{"formula": "MgGeI4", "sg": "P21/m", "xc": "r²SCAN+rVV10", "maximum eigenvalue of the hole effective-mass tensor [mₑ]": 7.07, "energy separation to the next band at the valence band maximum [eV]": 0.32, "minimum energy separation to the next conduction band for states near the CBM [eV]": 0.04, "minimum splitting between the top two valence bands near the VBM [eV]": 0.09, "electron effective mass along the lightest in-plane direction [mₑ]": 0.24, "in-plane electron mass anisotropy m*_max/m*_min": 7.9}